First-principles data

Compound	Symmetry	Method	Result
cubic YSn3	-	r2SCAN	volume of the unit cell (Z = 1) 103.6 Å³; volume per atom 25.91 Å³
Sr2Pt4AuGe3	P-4m2	r2SCAN	unit-cell volume (Z = 1) 201.8 Å³
zinc-blende aluminum phosphide	-	PBE	conventional cell volume (Z = 4) 169.4 Å³
BaNiP	P-6m2	r2SCAN	unit cell volume 66.09 Å³; number of atoms in the cell 3; volume per atom 22.03 Å³
HfRhAu2	P4/mmm	BEEF-vdW	unit cell volume 70.38 Å³; number of atoms in the cell 4; volume per atom 17.60 Å³
Mg2MnPt9	P4/mmm	r2SCAN	unit cell volume 181.0 Å³; number of atoms in the cell 12
Mg2Pb2As3P	R3m	PBEsol	unit cell volume (hexagonal axes) 676.4 Å³; number of atoms in the cell 24
CdSn5Se6	Cmm2	LDA	conventional cell volume 618.2 Å³; number of formula units Z 2
SnGe3Si6	I-4m2	HSE06	volume of the conventional unit cell 443.2 Å³; number of formula units Z 2
Zr6C5	C2/m	PBEsol	unit cell volume 306.9 Å³; number of formula units Z 2
C8H2Cl2N2O2	Pnma	r2SCAN+rVV10	unit cell volume 859.5 Å³; number of formula units Z 4; volume per atom 13.43 Å³
Zr6Co5Ir	Cmmm	r2SCAN	cell volume (24 atoms) 403.2 Å³
Mg2Cu	P6222	r2SCAN	cell volume 319.5 Å³; number of formula units Z 6; volume per atom 17.75 Å³
ScGaAlN3	I4mm	PBEsol	unit cell volume 117.0 Å³; number of formula units Z 2; volume per atom 9.746 Å³
Mg3CdHgSeTe4	Cm	r2SCAN	unit cell volume 659.2 Å³; number of formula units Z 2
Ta3RhPt2	P4/mmm	HSE06	unit cell volume 95.13 Å³; number of atoms in the cell 6
Zr3Ta6B2C	C2/m	PET-MAD-S 1.6 (machine-learned potential)	volume of the unit cell 403.1 Å³; number of atoms in the cell 24; volume per atom 16.80 Å³
Ti2Ni2Cu2InAl	P-4m2	r2SCAN	unit cell volume 109.0 Å³; number of formula units Z 1
BeZn2Se3	P3m1	HSE06	conventional cell volume (6 atoms) 126.6 Å³
AgFe5O8	Pmna	PBE+U	unit cell volume (Z = 2) 320.9 Å³
TiMo	Cmmm	r2SCAN	volume of the unit cell (12 atoms) 191.2 Å³
4H-Ag	P63/mmc	PBEsol	unit-cell volume (4 atoms) 66.67 Å³
MgCdS2	P4/mmm	r2SCAN	unit-cell volume (4 atoms) 76.58 Å³
V3Ta2TiC6	P4mm	HSE06	cell volume (Z = 1) 117.7 Å³